DFT results

[SG4] Al4As4TeZn [R3m, no. 160]: unit cell volume (hexagonal axes) = 710.1 Å³, number of formula units Z = 3
[DFT (PBEsol)] K4Li4SeS3 [I4mm]: unit cell volume = 521.5 Å³, number of formula units Z = 2
[PET-MAD-S 1.6 (machine-learned potential)] BaGa3Mg [I-4m2, no. 119]: volume of the conventional unit cell (10 atoms) = 235.8 Å³, volume per atom = 23.58 Å³
[DFT (r2SCAN)] Cl3CuNi [R-3c, no. 167]: unit cell volume (hexagonal axes) = 552.0 Å³, number of formula units Z = 6
[DFT (PBEsol)] PbS5Sn4 [I4, no. 79]: volume of the unit cell = 483.0 Å³, number of formula units Z = 2
[r2SCAN+D3(BJ)] SnTe2 [P6_3mc, no. 186]: conventional cell volume (6 atoms) = 190.1 Å³
[DFT (r2SCAN)] B3GdO6 [P-6c2, no. 188]: cell volume (20 atoms) = 325.8 Å³
[DFT (PBEsol)] Sn3Si5Ge4 [P31m]: conventional cell volume (Z = 1) = 291.2 Å³, volume per atom = 24.27 Å³
[DFT (PBE)] Au5Tm2 [C2/m, no. 12]: unit-cell volume = 280.7 Å³, number of formula units Z = 2
[DFT (r2SCAN)] Cd3S2Se [P3m1, no. 156]: unit cell volume = 318.9 Å³, number of atoms in the cell = 12
[DFT (PBEsol)] Nb2Si3C5 [R3m]: volume of the conventional unit cell (hexagonal axes) = 352.1 Å³, number of atoms in the cell = 30
[r2SCAN+rVV10] BrCs6H4I [C2/m, no. 12]: cell volume V = 898.8 Å³, number of atoms in the cell = 24, volume per atom = 37.45 Å³